cubic aluminum trifluoride was studied in r2SCAN + SOC, where its energy separation between the VBM and the split-off band equals 0.034 eV, its spin splitting ΔEVB equals 0.00 meV, its linear spin-splitting coefficient for holes equals 0.00 eV Å, its spin-splitting energy ΔE (CB) equals 0.00 meV and its conduction-band spin-splitting coefficient α equals 0.00 eV Å.
cubic C(110)/InSe(0001) (P-6m2) was studied in r2SCAN+rVV10, where its minimum atom–atom distance between film and substrate equals 3.11 Å.
cubic CoRhMnGe (space group #216) was studied in DFT-r2SCAN, where its DOS near EF (about ±0.2 eV) equals 0.267 states/eV per atom, its avg. Fermi velocity vF equals 6.577 10⁵ m/s, its spin polarization P close to the Fermi level equals 71.83 %, its Voigt–Reuss–Hill shear modulus equals 80.56 GPa, its Young's modulus (Voigt–Reuss–Hill average) equals 212.6 GPa and its C11 equals 265.2 GPa.
Within DFT-r2SCAN, CeRhH (space group Cmc21) is found to have a V/N of 16.9 Å³ per atom.
Within DFT-HSE06, cubic IrNaTl2F6 (space group #225) is found to have a V/N of 16.1 Å³ per atom.
Within DFT-r2SCAN, hexagonal Ti5Si3B (space group #193) is found to have a nearest-neighbour Ti–B distance of 2.24 Å, a dNN(Ti–Ti) of 2.56 Å and a nearest-neighbour Ti–Si distance of 2.62 Å.
Within r2SCAN+U, monoclinic MnB2O4 (space group #15) (300 K) is found to have an intragrain lattice thermal conductivity along a for a grain size of 100 nm of 5.1 W/m·K, a single-grain lattice thermal conductivity κl (b axis, 100 nm grain) of 8.0 W/m·K and a lattice thermal conductivity along the c axis within a single 100 nm grain of 11 W/m·K.
Within DFT-r2SCAN, Pt3In on O-terminated diamond(001) is found to have a specific interfacial energy of -0.37 J m⁻².
Within r2SCAN + SOC, V2Ir3Pt (space group Cmmm) is found to have a MAE density of 2.09 MJ/m³, a MAE of 0.55 meV per magnetic atom, an anisotropy field of 25 T, a magnetic hardness parameter √(K/(μ₀M_s²)) of 7.86 and a spin part of the magnetisation of 0.21 T.
Within DFT-r2SCAN, tetragonal Au4Cu5Pt (space group #123) is found to have a modulus of rigidity of 40.2 GPa, a Young's modulus (Y) of 112 GPa, a Poisson's ratio ν of 0.39, a mass per unit volume of 15.1 g/cc, an inverse volume compressibility of 168 GPa and an elastic anisotropy (universal index) of 2.4.
Within DFT-HSE06, cubic Mo4NbTi (space group #216) is found to have a Poisson's ratio from the Hill-averaged bulk and shear moduli of 0.353, an aggregate compressional wave velocity VP of 6.190 km s⁻¹, a transverse sound velocity vt of the polycrystalline aggregate of 2.948 km s⁻¹ and an elastic-constant Debye temperature TD of 386.3 K.
SrTiF6·2H2O (space group P21/c) was studied in DFT-r2SCAN, where its phonon free energy at 50 K equals 128 meV/atom, its phonon free energy at 100 K equals 126 meV/atom, its phonon free energy at 200 K equals 115 meV/atom, its phonon free energy at 298 K equals 97 meV/atom, its phonon free energy at 600 K equals 9 meV/atom and its phonon free energy at 1000 K equals -157 meV/atom.